Computed values

Task: estimate the HSE result for hexagonal KCrO2 (potassium chromite) (P63/mmc) (remark: not the ground state).
Answer: net moment per formula unit 3.0 μB

Q: What does HSE give for monoclinic Cu2MnRb2Te4 (C2/m)?
A: The total spin moment is 3.50 μB per formula unit.

Task: estimate the GGA-PBEsol result for double perovskite TaScBa2O6.
Answer: net moment 0.00 μB/formula unit

Q: What does r²SCAN give for tetragonal Pb2CaSr5O8 (I-42m)?
A: The magnetic moment per formula unit is 0.00 μB.

Q: What does r²SCAN give for InIrO4 (P2/c)?
A: The magnetic moment is 0.00 μB per formula unit.

Q: What does r²SCAN give for orthorhombic RuSrSi2 (Cmcm)?
A: The total spin moment per formula unit is 0.00 μB.

Q: What does r²SCAN give for triclinic V2InLi3O8 (P1)?
A: The magnetic moment is 0.00 μB per formula unit.

Task: estimate the r²SCAN+rVV10 result for Cu2ZrTeI4 (I4).
Answer: net magnetic moment 0.00 μB per formula unit